Computed values

[LDA against the same mixture relaxed again] Ce4Ni3Pt in #25, compare: mixture: energy in LDA above the mixture of its competing phases = 184 meV per atom
[LDA against the same mixture relaxed again] Ag4PtSe3 in P21/c, compare: mixture: energy in LDA above the mixture of its competing phases = 81 meV per atom